According to r²SCAN, Y3Pt2Si2 (Cmcm) has a volume of 20.5 Å3/atom.
At the r2SCAN+rVV10 level, triclinic In2NiSe4 (#1) (T/K = 300) shows an ω at 50% κ_ph accumulation (100 nm grains) of 39 cm⁻¹ and an ω at 90% κ_ph accumulation (100 nm grains) of 73 cm⁻¹.
According to r²SCAN, double perovskite TaHoBa2O6 has a total magnetic moment per atom of 0.40 μ_B/atom.
At the r²SCAN level, Ni24Ru3OsZn4 (Cmmm) shows a theoretical density of 10.09 g/cm3, an energy relative to the most stable decomposition products of 58 meV/atom, a cohesive energy (E_coh) of 4.52 eV per atom and a DOS at E_F of 0.80 per eV per atom.
At the mBEEF level, rhombohedral Pt3Te2 (#155) shows a computed E_gap of 0.00 eV.
At the r²SCAN level, orthorhombic CrVTi (#63) shows a volume of 14.3 Å3/atom.
According to r²SCAN, tetragonal NbNa2RbO4 (#121) has a depth of the in-gap state of the self-trapped hole of 1.44 eV, a stabilisation energy of the self-trapped hole relative to the delocalised hole of 0.58 eV and a STH level depth on oxygen of 1.44 eV.
According to r2SCAN+rVV10, rhombohedral Bi2GeSe4 (#166) (remark: without LO-TO splitting) has a top zone-centre optical mode of 188 cm⁻¹.
According to rev-vdW-DF2, Ga8Se5S3 (P3m1) (-1% biaxial strain in the (0001) plane) has a volume of 23.4 Å3/atom.
At the GGA-PBEsol level, hexagonal AlCuNiZr (#187) shows a lowest q = 0 optical phonon frequency ν_opt (minus sign if imaginary) of 123.4 cm⁻¹.
According to r2SCAN with spin–orbit coupling, monoclinic Ti3ScBi3O12 (#7) has a valence-band spin splitting of 3 meV, a spin splitting of the conduction band of 7 meV and a conduction-band spin-splitting coefficient α of 0.15 eV Å.
According to r2SCAN with HSE06 band edges, a S substitutional on F in monoclinic SbO2F (#9) (remark: further charges may be stable) has an E(3+/+) - E_VBM of 1.55 eV, an E_CBM - E(3+/+) of 1.69 eV, an E(+/0) - E_VBM of 2.66 eV, a donor ionization energy (+/0) of 0.58 eV, an acceptor ionization energy (0/−) of 2.94 eV and an E_CBM - E(0/−) of 0.29 eV.
At the r²SCAN level, a (10-11) slab of rhombohedral Ba7ZrB6O18 (#148) (BO-terminated, with O beneath, from the bulk band edges) shows a surface ionization energy of 5.86 eV.
At the HSE level, a Ge substitutional on As in tetragonal MgNaAsO4 (#82) (1 of 5 replaced) shows a computed largest gap near E_F of 4.282 eV, a computed energy gap between occupied and unoccupied states of 0.569 eV, a net μ_spin per cell of 1 μB and a max. atomic spin moment m_s of 0.221 μB.
At the r2SCAN+rVV10 level, orthorhombic RbH2SI (#51) shows a nearest-neighbour bond length d(H–S) of 1.36 Å, a nearest-neighbour bond length d(H–I) of 2.73 Å and a nearest-neighbour bond length d(Rb–S) of 3.49 Å.
According to HSE06 with spin–orbit coupling, tetragonal BiBa4AsO (#107) has a S_undoped(600 K) of -26 μV/K and a S_undoped(900 K) of -36 μV/K.
At the r²SCAN level, monoclinic ScY5N6 (#12) shows a mean force-constant self-term for Y of 218 N/m, a mean force-constant self-term for Sc of 159 N/m and a mean force-constant self-term for N of 148 N/m.
At the r²SCAN level, CaMg2CuAu4 (R-3m) shows an interband imaginary permittivity ε″ at 3 eV of 8.0 and an interband imaginary permittivity ε″ at 5 eV of 3.4.
According to r2SCAN+rVV10, Fm-3m Au(111) on Pnma YF3(010) has a closest atomic contact across the interface of 2.68 Å and an interfacial dipole shift of 0.40 eV.
According to r²SCAN, hexagonal MoZnN2 (#186) (T/K = 300) has a frequency at 50% cumulative lattice thermal conductivity of 148 cm⁻¹ and a frequency at 90% cumulative lattice thermal conductivity of 265 cm⁻¹.
At the r²SCAN level, orthorhombic Ga2VTi3 (#65) shows a normalized volume derivative of the magnetic moment, (V/M)(dM/dV) of 4.10 and a K of 117 GPa.
At the r²SCAN level, chalcopyrite SnCdP2 (#122) shows a cohesive energy of 2.95 eV per atom.
According to r²SCAN, trigonal Ga2Zn2YSr (#164) has a B_0 of 57 GPa.
At the r2SCAN+rVV10 level, tetragonal K2SCl4 (#139) shows a S quadrupolar coupling constant C_Q (absolute value) of 83.5 MHz, a highest-frequency S NQR line of 41.7 MHz, a V_zz(Cl) of 19.3 ×10²¹ V/m², an EFG asymmetry (Cl) of 0.05, a Cl quadrupolar coupling constant C_Q (absolute value) of 38.2 MHz and a highest-frequency Cl NQR line of 19.1 MHz.
According to SevenNet-0 (machine-learned potential), monoclinic Ca5SrSSe3Te2 (#8) has a transverse sound velocity v_t of the polycrystalline aggregate of 2.387 km s⁻¹ and a θ_D from the mean sound velocity of 257.4 K.
According to r²SCAN, a neutral O vacancy (next to 2 Ru and 1 W) in NbWRu2O8 (Pmmm) (36-atom cell, from the pure elements) has a defect formation energy of 4.27 eV.
According to r²SCAN, trigonal MnLiTeO6 (#149) has a net magnetization of 0.24 T and a spin polarisation P(E_F) of 100 %.
At the r2SCAN shifted to the HSE06 gap level, orthorhombic Pu3Cs4O10 (#38) shows a refractive index n_a at 589 nm of 2.49, a refractive index at 589 nm for light polarized along b of 2.47 and an index of refraction along c at a wavelength of 589 nm of 2.31.
According to r²SCAN, orthorhombic Cu5Pt6Ta (#65) has an average volume of tantalum atoms by Bader partitioning of 11.4 Å3, an average volume of platinum atoms by Bader partitioning of 17.3 Å3 and an average volume of copper atoms by Bader partitioning of 10.4 Å3.
According to r2SCAN+rVV10, tetragonal ordered In1.2Ga0.8Te5 (#82) has a shear elastic modulus of 18 GPa and a Young's modulus E of 43 GPa.
According to r2SCAN+rVV10, CHCl3 (Pnma) has a shear elastic modulus of 5.6 GPa, a Young's modulus E of 14.1 GPa, a Poisson's ratio (μ) of 0.26, a theoretical density of 2.05 g/cm3, a K of 9.7 GPa and a universal anisotropy index (5G_V/G_R + K_V/K_R − 6) of 0.29.
At the r2SCAN+rVV10 with HSE06 band edges level, a vertical MoSSe/molybdenum ditelluride heterostructure of monolayers (remark: this method failed a lab check: barrier for holes) shows a valence band lineup (MoTe2 measured from MoSSe) of 0.506 eV.